CaWON2 [P1, No. 1], conduction electrons
functional: HSE06 + SOC
Seebeck coefficient α for a doping density of 1e+18/cm³ at 900 K: -669 uV/K
Seebeck coefficient α for a doping density of 1e+19/cm³ at 900 K: -471 uV/K
Seebeck coefficient α for a doping density of 1e+20/cm³ at 900 K: -277 uV/K
Seebeck coefficient α for a doping density of 1e+21/cm³ at 900 K: -98 uV/K